Calculated properties

Within HSE06, CrB4 (space group Pnnm) is found to have a conventional cell volume of 71.58 Å³, a number of formula units Z of 2 and a volume per atom of 7.158 Å³.
monoclinic intermetallic Y2Ag2Ga3 (space group C2/m) was studied in PET-MAD-S 1.6 (machine-learned potential), where its conventional cell volume equals 281.4 Å³ and its number of atoms in the cell equals 14.